Simulation summary

Q: What does r2SCAN+rVV10 give for orthorhombic AlNS2Cl4 in Pnma?
A: The principal component of the electric field gradient at the aluminum site is 0.44 ×10²¹ V/m², the aluminum electric field gradient (EFG) asymmetry parameter is 0.40, the Al NQCC (absolute value) is 1.55 MHz, the highest nuclear quadrupole resonance frequency of aluminum is 0.451 MHz, the principal component of the electric field gradient at the nitrogen site is -0.32 ×10²¹ V/m² and the nitrogen electric field gradient (EFG) asymmetry parameter is 0.58.